| crystal | symmetry | case | theory | remark | result |
|---|---|---|---|---|---|
| orthorhombic Hf$_{3}$CoN | Cmcm, No. 63 | - | r2SCAN | - | ω$_{p}$ 2.77 eV; r.m.s. Fermi speed 3.68 ×10⁵ m/s; product of electrical resistivity ρ and carrier mean free path λ 24.8 ×10⁻¹⁶ Ω m²; minimum plasma frequency 2.23 eV; maximum plasma frequency 3.60 eV; resistivity–mean free path product along the best axis 14.6 ×10⁻¹⁶ Ω m² |
| tetragonal HfTi$_{3}$Rh$_{2}$ | P4mm, No. 99 | - | r2SCAN | - | g(E$_{F}$) 0.46 per eV per atom |
| monoclinic Pt$_{3}$Ga$_{5}$Ge | C2/c, No. 15 | - | r2SCAN | - | DOS at E$_{F}$ with SOC 0.41 per eV per atom |
| tetragonal BeCdSn$_{2}$Sb$_{4}$ | I-4, No. 82 | - | HSE06 | - | calculated band gap E$_{g}$ 0.5 eV |
| orthorhombic Hg$_{2}$ZnS$_{3}$ | Cmc2$_{1}$, No. 36 | hole-type charge carriers | r²SCAN with spin–orbit coupling | The undoped crystal's own electrons and holes change the coefficient by 10 μV/K or more up to 10¹⁸ per cm³ at 600 K and up to 10¹⁹ at 900 K, and the second set's often at heavier doping and lower temperature too. Those values, of which some even have their sign reversed, hang on the gap, and on giving electrons and holes the same relaxation time. r2SCAN usually makes a gap too narrow. HSE06 gives these bands a gap of 1.25 eV | highest power factor normalised by the relaxation time at 300 K with a Seebeck coefficient of magnitude no less than 100 microvolts per K 7.7 ×10¹⁰ W/(m K² s) |
| tetragonal YFe$_{2}$GeP | I4mm, No. 107 | - | HSE06 | - | calculated band gap E$_{g}$ 0.0 eV |
| CeHf7O16 | P1 | - | r2SCAN | - | principal component of the electric field gradient at the cerium site -10.6 ×10²¹ V/m²; (V$_{xx}$ − V$_{yy}$)/V$_{zz}$ at the Ce site 0.80 |
| triclinic MgBeSnPbP$_{2}$As$_{2}$ | P1, No. 1 | - | SG4 | - | formation energy -0.1 eV per atom |
| trigonal Hf$_{2}$TaSe$_{6}$ | P-31m, No. 162 | - | r²SCAN+D4 | - | modulus of elasticity in shear 24 GPa; Young's modulus E 59 GPa |
| a-ZrTaFe (atomic ratio Zr:Ta:Fe = 73:20:7) | - | - | r2SCAN | a learned potential made the glass; some cells are partly ordered | volumetric mass density 8.28 g/cm^3 |
| tetragonal Pt$_{2}$MnAl | P4/mmm, No. 123 | - | r²SCAN with spin–orbit coupling | - | magnetic anisotropy constant K -2.49 MJ/m³; magnetocrystalline anisotropy energy -0.90 meV per magnetic atom |
| W3TiRh2 | Fmm2 | - | WC | - | electronic density of states near the Fermi level (within about 0.2 eV) 0.908 states/eV per atom |
| orthorhombic K$_{2}$PdBr$_{2}$Cl$_{2}$ | Cmmm, No. 65 | - | r²SCAN+rVV10 | - | average atomic basin volume of potassium from Bader analysis 20.6 Å3; average atomic basin volume of palladium from Bader analysis 22.1 Å3; average atomic basin volume of bromine from Bader analysis 37.7 Å3; average atomic basin volume of chlorine from Bader analysis 30.5 Å3 |
| tetragonal RuSn$_{2}$ | I4/mcm, No. 140 | - | r2SCAN | - | reflectance at a wavelength of 450 nm 41 %; reflectance at a wavelength of 550 nm 38 %; reflectance at a wavelength of 633 nm 44 %; reflectance at a wavelength of 650 nm 47 % |
| Ba5Bi2O2 | Ima2 | - | r2SCAN | without LO-TO splitting | maximum zone-center phonon frequency (no LO-TO splitting) 333 cm⁻¹ |
| monoclinic Mg$_{2}$Zn$_{2}$SnSiO$_{8}$ | C2/m, No. 12 | - | HSE12 | - | calculated band gap E$_{g}$ 4.9 eV |
| orthorhombic YF$_{3}$ | Pnma, No. 62 | palladium interstitial migration, q=0 | HSE06 | - | barrier to migration in the [0 1 0] direction 0.54 eV |
| monoclinic Rb$_{4}$SnSiS$_{6}$ | Cm, No. 8 | - | HSE06 | - | calculated band gap E$_{g}$ 3.5 eV |
| monoclinic KAgZn$_{3}$O$_{4}$ | Cm, No. 8 | - | PBEsol | - | average electron effective mass 0.20 m_0 |
| tetragonal SrCaSe$_{2}$ | P4/nmm, No. 129 | $\mathrm{v_{Sr}}$ | r²SCAN+rVV10 with HSE06 band edges | - | (-/2-) double acceptor level above the valence band 1.00 eV; (-/2-) double acceptor level below the conduction band 2.00 eV |
| orthorhombic Cs$_{2}$CrBr$_{2}$Cl$_{4}$ | Fmmm, No. 69 | - | r²SCAN+U+rVV10 | - | abs(C$_{Q}$) for Cr 15.5 MHz; highest-frequency Cr NQR line 8.02 MHz; principal component of the electric field gradient at the bromine site -25.8 ×10²¹ V/m²; (V$_{xx}$ − V$_{yy}$)/V$_{zz}$ at the Br site 0.25; abs(C$_{Q}$) for Br 192 MHz; highest-frequency Br NQR line 97.1 MHz |
| triclinic Ba$_{5}$Ti$_{2}$N$_{6}$ | P-1, No. 2 | hole-type charge carriers | r²SCAN with spin–orbit coupling | - | maximum power factor divided by relaxation time at 300 K 10 ×10¹⁰ W/(m K² s) |
| Ba4As | Cm | - | r²SCAN+rVV10 | - | compression modulus 15 GPa |
| rhombohedral Zr$_{2}$Ti$_{3}$C$_{5}$ | R-3m, No. 166 | neutral $\mathrm{Ti_{Zr}}$, 40-atom supercell | PBEsol | - | electronic density of states near the Fermi level (within about 0.4 eV) 0.169 states/eV per atom |